r2SCAN meta-GGA gives cubic Sn4Ag3Ni5Zr4 [P-43m] a computed bandgap of 0.00 eV.
r2SCAN with HSE06 band edges gives lithium substituting for zinc in rhombohedral Ga4ZnAs4S [R3m] (at the allowed chemical potentials that minimize its formation energy) an energy of formation for net charge 0 with the electron chemical potential at the VBM of 0.44 eV and an energy of formation for net charge -1 with the electron chemical potential at the VBM of 0.48 eV.
r2SCAN meta-GGA gives monoclinic W4Ti [C2/m] a stiffness matrix element C44 of 118 GPa, a stiffness matrix element C55 of 119 GPa, a stiffness matrix element C66 of 116 GPa, a stiffness matrix element C25 of -14.4 GPa and a stiffness matrix element C35 of 7.2 GPa.
r2SCAN meta-GGA predicts that cubic AuScGe [F-43m] (absolute temperature 300 K) has a 3rd-order/2nd-order force ratio in percent for thermal displacements with classical statistics of 16, a percent of heat-carrying phonon scattering due to four-phonon processes of 8 and a Wigner coherence term as a percentage of total κL of 1.
r2SCAN+rVV10 predicts that trigonal ordered Hg0.8Cd0.2Te [P3m1] has a computed SOC-corrected band gap of 0.00 eV. When Hg0.8Cd0.2Te (alloy, F-43m) is measured, the band gap is 0.16 eV (298 K, optical absorption).
r2SCAN meta-GGA predicts that AgGa3Al [P63mc] has an ε″ (interband, 0.5 eV) of 189, an ε″ (interband, 0.75 eV) of 190, an ε″ (interband, 1 eV) of 103, an ε″ (interband, 1.25 eV) of 64, an ε″ (interband, 1.5 eV) of 41 and an ε″ (interband, 2 eV) of 21.
r2SCAN meta-GGA gives cubic InAg7 [Fm-3m] a Raman scattering efficiency of the most intense mode of 0 ×10⁻⁹ per cm per sr and a total Raman scattering efficiency of 0 ×10⁻⁹ per cm per sr.
HSE06 + spin-orbit coupling predicts that the junction between Al0.375Ga0.625P0.625Sb0.375 and In0.1875Al0.75Ga0.0625As, strained to GaAs0.625Sb0.375 (001) has a barrier height for electrons going from Al0.375Ga0.625P0.625Sb0.375 to In0.1875Al0.75Ga0.0625As of 0.088 eV, a barrier height for holes going from Al0.375Ga0.625P0.625Sb0.375 to In0.1875Al0.75Ga0.0625As of 0.441 eV, a computed bandgap of Al0.375Ga0.625P0.625Sb0.375 of 1.288 eV and a computed bandgap of In0.1875Al0.75Ga0.0625As of 1.818 eV.
DFT (PBEsol) gives Cs2ScBr5 [P4/mmm] (on the lattice of Cs2ScCl5) a C33 of 83.12 GPa, a C44 of 10.12 GPa, a Poisson's ratio νH in the Hill approximation of 0.300, a longitudinal sound speed in the polycrystalline material of 2.962 km s⁻¹, a vt (polycrystal) of 1.583 km s⁻¹ and a ΘD (elastic) of 162.4 K.
r2SCAN with HSE06 band edges gives dysprosium substituting for sodium in orthorhombic PtNa2Se2 [Cmc21] (4a position (0, 0.06, 0), optimal growth conditions for forming this defect) (remark: further charges may be stable) an energy of formation for net charge +2 with the electron chemical potential at the VBM of 0.11 eV, an energy of formation for net charge +1 with the electron chemical potential at the VBM of 1.46 eV and an energy of formation for net charge 0 with the electron chemical potential at the VBM of 3.15 eV.
r2SCAN meta-GGA predicts that tetragonal Zn3Ca2Ba [P4/mmm] has a plasma frequency ωp of 4.67 eV, a root mean square (RMS) electron velocity on the Fermi surface of 5.72 ×10⁵ m/s, an electrical resistivity times electron MFP of 14.4 ×10⁻¹⁶ Ω m², a lowest plasma frequency ωp of 3.66 eV, a maximum plasma frequency of 5.10 eV and a resistivity × MFP along the best axis of 12.2 ×10⁻¹⁶ Ω m².
r2SCAN+U+rVV10 gives monoclinic MnICl3 [P21/c] a density of states at the Fermi level of 0.28 per eV per atom.
r2SCAN+U gives orthorhombic Ti2FeBa4O10 [Cmce] (absolute temperature 600 K) a wavenumber below which modes carry 50% of the heat in a polycrystal with 100 nm grains of 61 1/cm and a wavenumber below which modes carry 90% of the heat in a polycrystal with 100 nm grains of 446 1/cm.
r2SCAN meta-GGA predicts that tetragonal Cd4Pt2Sr [P42/mnm] has a heat of formation of -0.53 eV/atom.
r2SCAN meta-GGA predicts that orthorhombic ZnNi3La2 [Fmmm] has a mean atoms-in-molecules (AIM) charge on La of 1.41 e, a mean atoms-in-molecules (AIM) charge on Ni of -0.80 e and a mean atoms-in-molecules (AIM) charge on Zn of -0.43 e.
r2SCAN+U predicts that h-yttrium orthoferrite [P63/mmc] (remark: has imaginary modes) has a largest imaginary phonon frequency of -105 1/cm and a max. phonon frequency of 720 1/cm.